Computed values

r²SCAN+rVV10 predicts that AsF6Tl (space group R-3) has a conventional cell volume (hexagonal axes) of 347.0 Å³ and a number of atoms in the cell of 24.

LDA gives BaAl2C2 (space group P-3m1) a conventional cell volume of 73.86 Å³ and a number of atoms in the cell of 5.

PET-MAD-S 1.6 (machine-learned potential) gives HfRuTe (space group F-43m) a conventional cell volume of 246.4 Å³ and a number of atoms in the cell of 12.

r²SCAN predicts that In3Pd7 (space group C2/m) has a conventional cell volume of 325.6 Å³ and a number of atoms in the cell of 20.

N12 gives B4Mn (space group Immm) a conventional cell volume of 72.61 Å³ and a number of atoms in the cell of 10.

r²SCAN predicts that ScZrN2 (space group R-3m) has a conventional cell volume (hexagonal axes) of 140.5 Å³, a number of atoms in the cell of 12 and a volume per atom of 11.71 Å³.

r²SCAN predicts that CuO4Pt2 (space group P4_2/mmc) has a conventional cell volume of 165.2 Å³ and a number of formula units Z of 2.

PBE+U gives NiFeGaO4 (space group Imma) a conventional cell volume (Z = 4) of 298.2 Å³ and a volume per atom of 10.65 Å³.